Computed values

β-AlGaO3/β-Al0.5Ga1.5O3 on β-Al1.5In0.25Ga0.25O3(010) / a dielectric-dependent hybrid+SOC (remark: this method failed a lab check: barrier for holes) / VBO (first layer − the second layer): -0.086 eV
cubic P6Pd21Sn2 (space group Fm-3m, #225) / r2SCAN / C_abs/V of a small sphere in water (400–700 nm): 19 μm²/μm³ / C_abs/V of a small sphere in water (700–1350 nm): 4.8 μm²/μm³